Simulation summary

non-crystalline SiB1.667C2.095 (ρ = 2.629 g/cm³) by r2SCAN+rVV10 (remark: a learned potential made the glass) → pressure -3.1 GPa
non-crystalline B0.301C0.699:H (7 at.% H, ρ = 3.063 g/cm³) by r2SCAN+rVV10 (remark: a learned potential made the glass; the glass is under strong stress) → pressure 29.6 GPa